Simulation summary

r²SCAN+rVV10 run on Pb₂F₃ [P2₁/m] finished: unit cell volume = 1387 Å³, number of formula units Z = 16, volume per atom = 17.34 Å³
DFT (r2SCAN) run on K4(S2)(CO3) [Amm2] finished: cell volume (20 atoms) = 413.8 Å³
optB86b-vdW run on TlGaSeTe [P-3m1] finished: unit cell volume = 242.3 Å³, number of formula units Z = 2, volume per atom = 30.29 Å³
r²SCAN+rVV10 run on Zn₂Al₂PN₅ [P1] finished: volume of the conventional unit cell = 414.4 Å³, number of atoms in the cell = 40, volume per atom = 10.36 Å³
hybrid DFT (HSE06) run on Mg₂CdHgZn₄Te₈ [Amm2] finished: conventional cell volume = 1013 Å³, number of formula units Z = 2
DFT (r2SCAN) run on Ga₃AlAsSb₃ [Cm] finished: volume of the conventional unit cell = 438.0 Å³, number of atoms in the cell = 16, volume per atom = 27.37 Å³
rVV10 run on SnWS₂Se₂ [C2/m] finished: unit cell volume (Z = 2) = 287.5 Å³
DFT (r2SCAN) run on CdGa₄P₄Se [Cm] finished: unit cell volume (Z = 2) = 432.6 Å³